Computed values

Crystal  Space group  Case  Theory  Remark  Result
CuNb13O33  C2/m  interstitial O  r2SCAN with HSE06 band edges  further charges may be stable; By its imaginary polar vibration the perfect crystal would distort at 0 K, and these numbers are for the undistorted form  acceptor ionization energy (0/-) 0.23 eV; (0/-) level's depth below the conduction band minimum 1.74 eV; (-/2-) level relative to the valence band maximum 1.51 eV; (-/2-) level's depth below the conduction band minimum 0.47 eV
CuHg2InS4  Pmn21  F on S's site, site 2a at 0 0.16 0.65  HSE06 hybrid DFT  -  (+/0) level relative to the valence band maximum 0.72 eV; donor ionization energy (+/0) 0.00 eV
Cs3IO5  Cmcm  O-site vacancy, site 8g at 0.19 0.75 0.25  HSE06 hybrid DFT  further charges may be stable  (2+/+) level relative to the valence band maximum 0.54 eV; (2+/+) level's depth below the conduction band minimum 3.44 eV; (+/0) level relative to the valence band maximum 1.54 eV; donor ionization energy (+/0) 2.44 eV
BaAs2O6  C2/c  substitutional N impurity at the O site, site 8f at 0.18 0.38 0.04  HSE06 hybrid DFT  -  (3+/2+) level relative to the valence band maximum 0.34 eV; (3+/2+) level's depth below the conduction band minimum 4.66 eV; acceptor ionization energy (0/-) 2.23 eV; (0/-) level's depth below the conduction band minimum 2.77 eV